Calculated properties

With r²SCAN+rVV10 with HSE06 band edges, we obtain for an O atom occupying an As lattice site (O_As) in SnMgAsP (I2_12_12_1) (in the growth that favours it most) a defect formation enthalpy with the Fermi energy at midgap of 2.80 eV.
With DFT (r2SCAN), we obtain for a substitutionally disordered alloy of WMoB (75% W) (I4_1/amd) an enthalpy of formation of -0.42 eV per atom.